Calculated properties

Within r2SCAN, quasi-harmonic to first order, at constant pressure, with the electrons' part, if any, Mg2GeO4 in Fd-3m is found to have a heat capacity at constant pressure at 300 K by r2SCAN of 124.6 J/(mol K).

Within r2SCAN, YRh$_3$P$_2$ in C2/m, no. 12 is found to have an energy above hull of 13 meV/atom, a cohesive energy of 5.70 eV/atom, a states at Fermi level of 0.28 per eV per atom, an unenhanced Sommerfeld coefficient of 3.90 mJ/(mol K²) and a density of 8.28 g/cm³.

CaMg$_2$Au in Cmcm, no. 63 was studied in r2SCAN, where its vibrational entropy (50 K) equals 18.4 J/(mol K), its vibrational entropy (100 K) equals 53.2 J/(mol K), its vibrational entropy (200 K) equals 108.0 J/(mol K), its vibrational entropy (298 K) equals 144.8 J/(mol K), its vibrational entropy (600 K) equals 212.8 J/(mol K) and its vibrational entropy (1000 K) equals 263.2 J/(mol K).

Within r2SCAN, harmonic, PbHg$_2$O$_4$ in Pbam, no. 55 is found to have a ratio of the lowest phonon gap's upper edge to its lower (1 if there is no gap) by r2SCAN of 1, a zero-point energy by r2SCAN of 44.1 meV per atom and a vibrational entropy at 298 K by r2SCAN of 218.4 J/(mol K).

MgAu$_3$ in Cmcm, no. 63 was studied in r2SCAN, where its energy above hull equals 0.0 meV/atom, its cohesive energy equals 3.40 eV/atom, its states at Fermi level equals 0.24 per eV per atom, its unenhanced Sommerfeld coefficient equals 2.32 mJ/(mol K²), its density equals 14.8 g/cm³ and its formation energy with spin-orbit coupling equals -0.417 eV/atom.

Sc$_2$SeS$_2$ in Immm, no. 71 was studied in r2SCAN, where its vibrational entropy (50 K) equals 12.5 J/(mol K), its vibrational entropy (100 K) equals 43.0 J/(mol K), its vibrational entropy (200 K) equals 102.5 J/(mol K), its vibrational entropy (298 K) equals 145.5 J/(mol K), its vibrational entropy (600 K) equals 228.5 J/(mol K) and its vibrational entropy (1000 K) equals 291.5 J/(mol K).

Within PBEsol+DMFT, SrCaRu$_2$O$_6$ in P4/mmm, no. 123 (on the lattice of SrCaSn2O6) is found to have an electronic heat capacity coefficient γ of 95.58 mJ/(mol K²).

BaCaS$_2$ in R$\bar{3}$m, no. 166 was studied in r2SCAN, where its entropy at 298.15 K equals 135.08 J/(mol K).

Within harmonic phonons in HSE06 (as a correction to r2SCAN's, with PBEsol+U's Born charges), Ca$_2$VO$_3$ in P$\bar{3}$m1, no. 164 is found to have a vibrational entropy at 298 K by HSE06 of 111.0 J/(mol K), a harmonic heat capacity at 298 K by HSE06 of 122.4 J/(mol K), a ratio of the lowest phonon gap's upper edge to its lower (1 if there is no gap) by HSE06 of 1, a most imaginary phonon (negative, or 0 if there is none) by HSE06 of 0 cm⁻¹, a mean phonon frequency by HSE06 of 317 cm⁻¹ and a zero-point energy by HSE06 of 58.9 meV per atom.

Within r2SCAN, Zr$_3$Rh$_9$Sn$_3$Si$_2$ in P$\bar{6}$2m, no. 189 is found to have an energy above hull of 20 meV/atom, a cohesive energy of 5.85 eV/atom, a states at Fermi level of 0.41 per eV per atom, an unenhanced Sommerfeld coefficient of 16.5 mJ/(mol K²), a density of 9.71 g/cm³ and a formation energy with spin-orbit coupling of -0.840 eV/atom.

Ba$_4$LaSe$_5$ in I4/mmm, no. 139 was studied in r2SCAN+rVV10, where its energy above hull equals 41 meV/atom, its cohesive energy equals 4.99 eV/atom, its states at Fermi level equals 0.24 per eV per atom, its unenhanced Sommerfeld coefficient equals 5.6 mJ/(mol K²) and its density equals 5.27 g/cm³.

Within r2SCAN, Ti$_4$C$_3$ in R$\bar{3}$m, no. 166 is found to have an energy above hull of 57 meV/atom, a cohesive energy of 6.83 eV/atom, a states at Fermi level of 0.38 per eV per atom, an unenhanced Sommerfeld coefficient of 6.23 mJ/(mol K²) and a density of 4.68 g/cm³.

Ga$_4$PAs$_2$Sb in I$\bar{4}$, no. 82 was studied in r2SCAN, where its lowest optical phonon at the zone centre (negative if imaginary) equals 78.89 cm⁻¹, its mean linear thermal expansion coefficient at 300 K equals 6.253 10⁻⁶/K, its mean Grüneisen parameter at 300 K equals 0.773, its heat capacity at constant pressure at 300 K equals 185.04 J/(mol K) and its entropy at 298.15 K equals 254.64 J/(mol K).

Within PBEsol+DMFT, FeCo$_2$AlC in P4/mmm, no. 123 is found to have an electronic heat capacity coefficient γ of 21.515 mJ/(mol K²).

Mg$_5$Ga in Amm2, no. 38 was studied in r2SCAN, where its energy above hull equals 53 meV/atom, its cohesive energy equals 1.93 eV/atom, its states at Fermi level equals 0.37 per eV per atom, its unenhanced Sommerfeld coefficient equals 5.22 mJ/(mol K²) and its density equals 2.50 g/cm³.

Within r2SCAN, K$_2$Mo$_9$S$_{11}$ in R$\bar{3}$c, no. 167 is found to have an energy above hull of 16 meV/atom, a cohesive energy of 4.78 eV/atom, a states at Fermi level of 0.42 per eV per atom, an unenhanced Sommerfeld coefficient of 21.6 mJ/(mol K²) and a density of 4.74 g/cm³.